{"formula": "orthorhombic Ba₃SiS₃O₂", "sg": "#35", "xc": "SevenNet-0+D3(BJ) (machine-learned potential)", "remark": "doubtful: the cell and its end members may not have kept one structure", "enthalpy of mixing ΔH_mix from the P4̄3m end members Ba₃SiO₅ and Ba₃SiS₅ [meV/atom]": -29.77}